First-principles data

Task: estimate the r2SCAN+rVV10 result for amorphous B52H23N15Si10 at 2.345 g/cm³ (remark: a learned potential made the glass).
Answer: mean Born charge (B) 0.30 e, mean Born charge (H) -0.25 e, mean Born charge (N) -2.60 e and mean Born charge (Si) 2.92 e

Task: estimate the r2SCAN+rVV10 result for amorphous Ti75La25 oxide (remark: a learned potential made the glass).
Answer: mean Born charge (La) 4.47 e, mean Born charge (O) -2.57 e and mean Born charge (Ti) 4.93 e

Task: estimate the r2SCAN+rVV10 result for a-Ga15.4In13.7Zn13.7O57.3 (remark: a learned potential made the glass).
Answer: mean Born charge (Ga) 2.89 e, mean Born charge (In) 3.16 e, mean Born charge (O) -2.04 e and mean Born charge (Zn) 2.11 e

Q: What does r2SCAN+rVV10 give for amorphous Hf55Si36Ta9 oxide (remark: a learned potential made the glass)?
A: The mean Born charge (Hf) is 4.69 e, the mean Born charge (O) is -2.13 e, the mean Born charge (Si) is 3.53 e and the mean Born charge (Ta) is 5.30 e.

Task: estimate the r2SCAN+rVV10 result for a-Sn17.5In10.9Ga8O63.5 (remark: a learned potential made the glass).
Answer: mean Born charge (Ga) 3.07 e, mean Born charge (In) 3.35 e, mean Born charge (O) -2.08 e and mean Born charge (Sn) 4.04 e

Task: estimate the r2SCAN+rVV10 result for amorphous Ti50Hf25La25 oxide (remark: a learned potential made the glass).
Answer: mean Born charge (Hf) 5.15 e, mean Born charge (La) 4.40 e, mean Born charge (O) -2.54 e and mean Born charge (Ti) 4.72 e

Q: What does r2SCAN+rVV10 give for amorphous Si60Y40 oxide (remark: a learned potential made the glass)?
A: The mean Born charge (O) is -1.88 e, the mean Born charge (Si) is 3.22 e and the mean Born charge (Y) is 3.63 e.

Task: estimate the r2SCAN+rVV10 result for amorphous Si63La37 oxynitride with 30% N (remark: a learned potential made the glass).
Answer: mean Born charge (La) 4.04 e, mean Born charge (N) -2.43 e, mean Born charge (O) -2.11 e and mean Born charge (Si) 3.17 e

Task: estimate the r2SCAN+rVV10 result for a-Zr20.3Ti13O66.7 (remark: a learned potential made the glass).
Answer: mean Born charge (O) -2.61 e, mean Born charge (Ti) 5.06 e and mean Born charge (Zr) 5.39 e

Q: What does r2SCAN+rVV10 give for a-Ta18.7Al5.8Nb3.7Si2.4O69.4 (remark: a learned potential made the glass)?
A: The mean Born charge (Al) is 3.22 e, the mean Born charge (Nb) is 6.18 e, the mean Born charge (O) is -2.29 e, the mean Born charge (Si) is 3.72 e and the mean Born charge (Ta) is 5.79 e.

Q: What does r2SCAN+rVV10 give for a-Ta17Ba8.3Si5.7Zr2.3O66.7 (remark: a learned potential made the glass)?
A: The mean Born charge (Ba) is 2.84 e, the mean Born charge (O) is -2.22 e, the mean Born charge (Si) is 3.63 e, the mean Born charge (Ta) is 5.43 e and the mean Born charge (Zr) is 5.24 e.

Task: estimate the r2SCAN+rVV10 result for a-Si19.6B11.8K7.8O60.8 (remark: a learned potential made the glass).
Answer: mean Born charge (B) 2.18 e, mean Born charge (K) 1.18 e, mean Born charge (O) -1.57 e and mean Born charge (Si) 3.08 e

Task: estimate the r2SCAN+rVV10 result for a-GeAsSe (atomic ratio Ge:As:Se = 13:15:72) (remark: a learned potential made the glass).
Answer: mean Born charge (As) 1.71 e, mean Born charge (Ge) 2.42 e and mean Born charge (Se) -0.79 e

Task: estimate the r2SCAN+rVV10 result for a-In23.1Ga11.7Ge4.3O60.9 (remark: a learned potential made the glass).
Answer: mean Born charge (Ga) 2.99 e, mean Born charge (Ge) 3.47 e, mean Born charge (In) 3.27 e and mean Born charge (O) -2.06 e

Q: What does r2SCAN+rVV10 give for a-Ta19.4La7.7Al5.2O67.7 (remark: a learned potential made the glass)?
A: The mean Born charge (Al) is 3.11 e, the mean Born charge (La) is 4.38 e, the mean Born charge (O) is -2.37 e and the mean Born charge (Ta) is 5.72 e.

Task: estimate the r2SCAN+rVV10 result for amorphous Zn60In40 oxide (remark: a learned potential made the glass).
Answer: mean Born charge (In) 3.18 e, mean Born charge (O) -2.11 e and mean Born charge (Zn) 2.12 e